First-principles data

* ScBiSe<sub>3</sub> [P2<sub>1</sub>/m, monoclinic]: GGA-PBEsol compression modulus 28 GPa
* CaLa<sub>2</sub>CrO<sub>6</sub> [P-1, triclinic]: r2SCAN+U AFM–PM transition temperature T<sub>N</sub> 5.3 K, magnetic transition temperature from mean-field theory (MFT) 7.1 K, Θ<sub>CW</sub> -4.0 K, magnon energy bandwidth 2.2 meV, maximum magnon velocity 1.1 km s⁻¹, slowest magnon speed 0.60 km s⁻¹
* C<sub>5</sub>H<sub>5</sub>Br<sub>2</sub>N [Pca2<sub>1</sub>, orthorhombic], at 1.5 GPa: rVV10 (remark: without LO-TO splitting) highest optical phonon frequency at Γ 3145 cm⁻¹
* LaMgIrGe<sub>2</sub> [I-4m2, tetragonal]: r²SCAN number of 5d electrons per lanthanum atom in filled states 2.3, occupied La 5d band centre relative to E<sub>F</sub> -2.35 eV, number of 4f electrons per lanthanum atom in filled states 0.2, occupied La 4f band centre relative to E<sub>F</sub> -1.77 eV, number of 5d electrons per iridium atom in filled states 8.2, occupied Ir 5d band centre relative to E<sub>F</sub> -2.38 eV
* HfSn<sub>2</sub>S<sub>6</sub> [R-3, rhombohedral]: vdW-DF3-opt2 (remark: without LO-TO splitting) highest optical phonon frequency at Γ 319 cm⁻¹
* Y3In3TiTe8 [R-3m]: r2SCAN+rVV10 net magnetization 0.005 T, spin polarization of the density of states at the Fermi level 56 %
* high-temperature clinoenstatite (MgSiO<sub>3</sub>) [C2/c, monoclinic]: derived from diffusion Monte Carlo on cohesion (with LDA's fixed nodes) and from the RPA on formation and cohesion (on r2SCAN's orbitals) cohesive-energy deficit in the random-phase approximation (RPA) 0.26 eV per atom
* KPtGa<sub>4</sub>Ge<sub>2</sub> [P4/mmm, tetragonal]: r2SCAN+rVV10 compression modulus 73 GPa
* Zr<sub>2</sub>FePtBi<sub>2</sub> [I-42d, tetragonal]: r²SCAN average self-force constant of Zr 165 N/m, average self-force constant of Fe 156 N/m, average self-force constant of Pt 171 N/m, average self-force constant of Bi 174 N/m
* CoAg7 [I4/mmm], on the lattice of CoPd7: PBEsol+DMFT maximum dynamically screened moment of a d shell in the paramagnetic state 1.728 μB, maximum instantaneous local moment of a d shell 1.882 μB
* BaCuIn<sub>3</sub> [I4mm, tetragonal]: r²SCAN V/N 26.4 Å³ per atom
* RbSnI<sub>2</sub>Br [P2<sub>1</sub>/m, monoclinic]: r2SCAN+rVV10 average Bader charge of Rb 0.84 e, average Bader charge of Sn 1.00 e, average Bader charge of I -0.60 e, average Bader charge of Br -0.65 e
* B1 BaS: B3LYP unit cell dimension a 6.499 angstrom; vs experiment: a = 6.35 Å (rock salt, 298 K)
* BaPdIn<sub>4</sub> [Cmcm, orthorhombic]: r²SCAN N(E<sub>F</sub>) 0.38 per eV per atom
* Cs<sub>2</sub>RuO<sub>3</sub> [P-62c, hexagonal]: r2SCAN+rVV10 V/N 26.6 Å³ per atom
* CaMgBiH [P4/nmm, tetragonal]: GGA-PBEsol (remark: without LO-TO splitting) highest optical phonon frequency at Γ 747 cm⁻¹
* CrGaSe3 [P21/m], spins ferromagnetic: r2SCAN+rVV10 unit cell dimension a 6.292 angstrom, b lattice parameter 3.728 angstrom, c 10.08 angstrom, ρ 5.074 g/cm^3, average nearest-neighbor distance ⟨d<sub>NN</sub>⟩ 2.422 angstrom, β (conventional cell) 96.99 °
* Egyptian blue (CaCuSi<sub>4</sub>O<sub>10</sub>), at 300 K: r²SCAN 50% quantile of the κ<sub>L</sub>-weighted phonon frequency distribution 107 cm⁻¹, 90% quantile of the κ<sub>L</sub>-weighted phonon frequency distribution 402 cm⁻¹
* Ti<sub>2</sub>Ge<sub>3</sub> [Cmce, orthorhombic]: r²SCAN Ti–Ge nearest-neighbor distance 2.55 angstrom
* CaAgPb2 [P4/nmm]: r²SCAN compression modulus 45 GPa
* EuCu [Pm-3m]: r²SCAN abs. cross section per particle volume (small sphere in water, 400–700 nm) 22 μm²/μm³, abs. cross section per particle volume (small sphere in water, 700–1350 nm) 12 μm²/μm³
* Nb<sub>3</sub>Zn<sub>2</sub>N [P4<sub>1</sub>32, cubic]: r²SCAN V/N 14.2 Å³ per atom
* 1T-GeTe2 [P-3m1]: BEEF-vdW V/N 29.1 Å³ per atom
* SrCaPd<sub>2</sub>Sn<sub>4</sub>Si<sub>2</sub> [C2, monoclinic]: r2SCAN-L (remark: doubtful: it includes the strain energy of another functional's geometry) heat of formation -0.30 eV per atom